Simulation summary

We ran r2SCAN+rVV10 with HSE06 band edges on a Sn atom occupying an In lattice site in InMg2AgTe4 (I-42m, no. 121) and found that its number of unpaired electrons per defect of charge +1 is 0.00, its number of unpaired electrons per defect of charge 0 is 1 and its number of unpaired electrons per defect of charge -1 is 0.00.

We ran r2SCAN+rVV10 with HSE06 band edges on a H interstitial defect in Cs2Te3 (Cmc2_1, no. 36) and found that its number of unpaired electrons per defect of charge +1 is 0.00, its number of unpaired electrons per defect of charge 0 is 1 and its number of unpaired electrons per defect of charge -1 is 0.00.

We ran r2SCAN with HSE06 band edges on Be vacancy in ZnBe2Se3 (Cc) (site 4a at 0.0 0.25 0.5) and found that its number of unpaired electrons per defect of charge -1 is 1 and its number of unpaired electrons per defect of charge -2 is 0.00.

When a Nb atom occupying a Ti lattice site in TiMg3BaN4 (Cm, no. 8) is calculated with r2SCAN with HSE06 band edges (remark: further charges may be stable), the number of unpaired electrons per defect of charge +1 is 0.00 and the number of unpaired electrons per defect of charge 0 is 1.

We ran r2SCAN+rVV10 with HSE06 band edges on a S vacancy defect in 2H-moly disulfide (P6_3/mmc, no. 194) and found that its number of unpaired electrons per defect of charge 0 is 0.00 and its number of unpaired electrons per defect of charge -1 is 1.

We ran r2SCAN with HSE06 band edges on an Al atom occupying a Mg lattice site in MgCu2SiTeSe3 (Cm, no. 8) and found that its number of unpaired electrons per defect of charge +1 is 0.00 and its number of unpaired electrons per defect of charge 0 is 1.

When a W vacancy defect in W2Ba3O9 (R-3c, no. 167) is calculated with r2SCAN with HSE06 band edges, the number of unpaired electrons per defect of charge +4 is 2, the number of unpaired electrons per defect of charge +3 is 1, the number of unpaired electrons per defect of charge +2 is 0.00, the number of unpaired electrons per defect of charge +1 is 1, the number of unpaired electrons per defect of charge 0 is 0.00 and the number of unpaired electrons per defect of charge -1 is 1.

When a Te atom occupying a Sb lattice site in ScSbSe3 (P2_1/m, no. 11) is calculated with r2SCAN+rVV10 with HSE06 band edges, the number of unpaired electrons per defect of charge +1 is 0.00, the number of unpaired electrons per defect of charge 0 is 1 and the number of unpaired electrons per defect of charge -1 is 0.00.

When interstitial Ge in Sr5Ge2N6 (C2/c) is calculated with r2SCAN with HSE06 band edges (remark: further charges may be stable), the number of unpaired electrons per defect of charge +4 is 0.00, the number of unpaired electrons per defect of charge +2 is 0.00 and the number of unpaired electrons per defect of charge -1 is 1.

When a C atom occupying a P lattice site in sodium monophosphide (NaP) (P2_12_12_1, no. 19) (4a site at (0.11, 0.56, 0.53)) is calculated with r2SCAN with HSE06 band edges, the number of unpaired electrons per defect of charge +1 is 0.00, the number of unpaired electrons per defect of charge 0 is 1 and the number of unpaired electrons per defect of charge -1 is 0.00.

We ran r2SCAN with HSE06 band edges on a Li atom occupying a Ca lattice site in double perovskite CaBa2TeO6 (remark: further charges may be stable) and found that its number of unpaired electrons per defect of charge 0 is 1 and its number of unpaired electrons per defect of charge -1 is 0.00.

We ran r2SCAN with HSE06 band edges on a Eu atom occupying a Ca lattice site in NbLaCa2O6 (R3, no. 146) (3a site at (0, 0, 0)) and found that its number of unpaired electrons per defect of charge +2 is 5, its number of unpaired electrons per defect of charge +1 is 6 and its number of unpaired electrons per defect of charge 0 is 7.

We ran r2SCAN with HSE06 band edges on interstitial Pb in beta-lead(II) tellurite (remark: further charges may be stable) and found that its number of unpaired electrons per defect of charge +4 is 0.00, its number of unpaired electrons per defect of charge +2 is 0.00, its number of unpaired electrons per defect of charge 0 is 0.00 and its number of unpaired electrons per defect of charge -1 is 1.

We ran r2SCAN with HSE06 band edges on interstitial Be in HgBeSe2 (Pna21) and found that its number of unpaired electrons per defect of charge +2 is 0.00, its number of unpaired electrons per defect of charge +1 is 1 and its number of unpaired electrons per defect of charge 0 is 0.00.

When a vanadium atom occupying a Be lattice site in wurtzite beryllium monoxide (P6_3mc, no. 186) is calculated with r2SCAN with HSE06 band edges, the number of unpaired electrons per defect of charge -3 is 4.

We ran r2SCAN with HSE06 band edges on an O vacancy defect in barium indium tantalate (Ba2InTaO6) (Fm-3m, no. 225) (remark: further charges may be stable) and found that its number of unpaired electrons per defect of charge +2 is 0.00, its number of unpaired electrons per defect of charge +1 is 1, its number of unpaired electrons per defect of charge 0 is 0.00, its number of unpaired electrons per defect of charge -1 is 1 and its number of unpaired electrons per defect of charge -2 is 2.